r²SCAN gives KIO3 (potassium iodate) (I-42m) a net magnetic moment of 0.00 μB per formula unit.
r²SCAN gives Ba6CaNi2W3O18 (I4/m) a net magnetic moment of 0.00 μB per formula unit.
r2SCAN+rVV10 predicts that AgFeBr4 (I-4) has a net magnetic moment of 0.00 μB per formula unit.
HSEsol gives Tl4SiS4 (Cc) a net magnetic moment of 0.00 μB per formula unit.
r2SCAN+rVV10 predicts that Ru3Se5F2 (Pca21) has a net magnetic moment of 0.22 μB per formula unit.
r²SCAN gives Hf3ReOs3Ir9 (Fm-3m) a net magnetic moment of 0.00 μB per formula unit.
HSE06+D3 predicts that Sb2OS2 (antimony oxysulfide) (P4/nmm) has a net magnetic moment of 0.00 μB per formula unit.
r²SCAN predicts that Co3S8 (R-3) has a net magnetic moment of 1.00 μB per formula unit.